Computed values

Crystal; Symmetry; Functional; Result
trigonal Sb2Br9; No. 164; r²SCAN+rVV10; cell volume (11 atoms) 441.2 Å³
monoclinic Sr6IrRhC6P4N2; No. 6; r²SCAN+rVV10; "unit-cell volume 423.8 Å³; number of atoms in the cell 20"
trigonal Y-Pt-Pd-Sn compound Y2Pt3PdSn2; No. 156; r²SCAN; "unit cell volume (Z = 1) 161.3 Å³; volume per atom 20.16 Å³"
fcc copper; -; MEAM (force field); "volume of the unit cell 47.18 Å³; number of atoms in the cell 4"
In4NSb2As; Pmm2; r²SCAN+D3(BJ)-ATM; "volume of the unit cell (8 atoms) 218.6 Å³; volume per atom 27.32 Å³"
TaRu3; Pm-3m; r²SCAN; unit cell volume (Z = 1) 58.00 Å³
monoclinic Cu2ZnSnSe2Te2; No. 5; r²SCAN; "unit cell volume 412.6 Å³; number of formula units Z 2"
orthorhombic vanadium cobalt boride (VCo2B4); No. 71; HISS; "conventional cell volume 103.7 Å³; number of formula units Z 2"
ZnGa2; P4/mmm; GGA-PBEsol; cell volume V (3 atoms) 51.06 Å³
cubic Li-Na-Hg-Pb compound Li8Na4HgPb3; No. 221; PET-OMat-S (machine-learned potential); unit cell volume (Z = 1) 346.7 Å³
tetragonal Y-Hf compound Y4Hf3; No. 139; GGA-PBEsol; volume of the unit cell (14 atoms) 367.2 Å³
CaMgNiGa2; P4/mmm; GGA-PBEsol; "volume of the conventional unit cell 98.32 Å³; number of atoms in the cell 5"
tetragonal Au-Cu compound Au5Cu4; No. 139; GGA-PBEsol; "unit cell volume (Z = 2) 263.0 Å³; volume per atom 14.61 Å³"
monoclinic calcium ruthenium silicide (Ca2RuSi2); No. 12; GGA-PBEsol; "cell volume V (20 atoms) 402.6 Å³; volume per atom 20.13 Å³"
ThSi2; P6/mmm; r²SCAN; "volume of the unit cell 61.26 Å³; number of formula units Z 1"
orthorhombic CoF3 (cobalt trifluoride); No. 72; r²SCAN+U; unit cell volume (16 atoms) 212.8 Å³
monoclinic Cu2HgGeSTe3; No. 8; MACE-MPA-0 (machine-learned potential); unit-cell volume (Z = 2) 438.9 Å³
monoclinic Pb3S2Cl2; No. 12; optB86b-vdW; "unit cell volume 443.4 Å³; number of formula units Z 2"
tetragonal barium calcium ruthenium sulfide (Ba2CaRuS6); No. 87; MACE-MPA-0 (machine-learned potential); volume of the conventional unit cell (Z = 2) 494.1 Å³
tetragonal lead titanate; No. 99; PBE+D3; "conventional cell volume 65.35 Å³; number of atoms in the cell 5"
monoclinic KSeS7; No. 8; vdW-DF3-opt2; cell volume V (Z = 2) 477.9 Å³
wurtzite gallium nitride; -; r²SCAN; "volume of the unit cell 45.72 Å³; number of formula units Z 2"
rhombohedral thallium vanadium sulfide (TlV4S8); No. 160; r²SCAN; volume of the unit cell (hexagonal axes, 39 atoms) 910.3 Å³
tetragonal Re6InGeC2; No. 123; GGA-PBEsol; "volume of the conventional unit cell (10 atoms) 136.6 Å³; volume per atom 13.66 Å³"